Simulation summary

compound; symmetry; theory; result
C11H20N2O2; No. 7; r²SCAN+rVV10; "electrons per atom (filled shells, N 2p) 3.9; band centre from the valence band top (filled shells, N 2p) -5.14 eV"
Hg3Ta2(SO4)F10; Fdd2; r²SCAN+rVV10; "electrons per atom (filled shells, O 2p) 4.9; band centre from the valence band top (filled shells, O 2p) -4.28 eV; electrons per atom (filled shells, F 2p) 5.5; band centre from the valence band top (filled shells, F 2p) -4.38 eV"
Na3Li2AlSi2O8; No. 64; DFT-r2SCAN; "electrons per atom (filled shells, Al 3p) 0.7; band centre from the valence band top (filled shells, Al 3p) -4.04 eV; electrons per atom (filled shells, Si 3p) 0.9; band centre from the valence band top (filled shells, Si 3p) -3.63 eV; electrons per atom (filled shells, O 2p) 5.3; band centre from the valence band top (filled shells, O 2p) -2.16 eV"
Sr3TaO6; No. 12; DFT-r2SCAN; "electrons per atom (filled shells, Ta 5d) 2.3; band centre from the Fermi level (filled shells, Ta 5d) -3.11 eV; electrons per atom (filled shells, O 2p) 5.1; band centre from the Fermi level (filled shells, O 2p) -1.63 eV"